First-principles data

Within EAM (force field), Cu₅Ni (010) [No. 65] (5.3 Å thick film) is found to have a surface energy per unit area of 1.50 J/m2.